Simulation summary

We ran r2SCAN meta-GGA on orthorhombic Ca2Cu3 (Cmce) and found that its volume of the unit cell (Z = 4) is 394.6 Å³ and its volume per atom is 19.73 Å³.

When tetragonal La2CuSiAl6 (P4mm) is calculated with PET-OMat-S (machine-learned potential), the volume of the unit cell is 199.9 Å³ and the number of formula units Z is 1.

We ran r2SCAN meta-GGA on orthorhombic Ca2PtO4 (Pbam) and found that its volume of the unit cell is 175.6 Å³ and its number of atoms in the cell is 14.

When monoclinic TlPuBr4 (C2/m) is calculated with r2SCAN+rVV10, the volume of the unit cell (Z = 2) is 429.2 Å³.

When tetragonal Zr8Cu2AsP (P4/m) is calculated with SevenNet-l3i5 (machine-learned potential), the volume of the unit cell is 464.3 Å³, the number of formula units Z is 2 and the volume per atom is 19.35 Å³.

We ran r2SCAN meta-GGA on cubic Cu2O (Pn-3m) and found that its volume of the unit cell is 76.53 Å³ and its number of formula units Z is 2.

We ran DFT (PBEsol) on tetragonal MnFe2PtNi2 (P4mm) (remark: not the ground state) and found that its volume of the unit cell is 72.00 Å³ and its number of atoms in the cell is 6.

We ran DFT (PBEsol) on cubic W3Sn (Pm-3n) and found that its volume of the unit cell is 131.8 Å³ and its number of atoms in the cell is 8.

When orthorhombic PrMn2Fe2Sn2 (Pnnm) is calculated with DFT (PBE), the volume of the unit cell (14 atoms) is 259.6 Å³.

We ran r2SCAN meta-GGA on rhombohedral Y6ReO12 (R-3) and found that its volume of the unit cell (hexagonal axes, 57 atoms) is 768.4 Å³.

We ran PET-OMat-S (machine-learned potential) on Mo7Al (Cmmm) and found that its volume of the unit cell is 249.7 Å³, its number of formula units Z is 2 and its volume per atom is 15.60 Å³.

When Mn2FeSb2 (Pnma) is calculated with r2SCAN meta-GGA, the volume of the unit cell is 363.0 Å³, the number of atoms in the cell is 20 and the volume per atom is 18.15 Å³.